Crystal  Space group  Functional  Result
CdCu₂GeTe₄  Fmm2, orthorhombic  PET-MAD-S 1.6+D3(BJ) (machine-learned potential)  cell volume (32 atoms) 900.2 Å³; volume per atom 28.13 Å³
rock-salt YSb  -  vdW-DF3-opt2  volume of the conventional unit cell (8 atoms) 233.4 Å³